First-principles data

Q: What does r2SCAN give for tetragonal HfAgSn₂ (No. 139)?
A: The unit cell volume is 170.4 Å³ and the number of atoms in the cell is 8.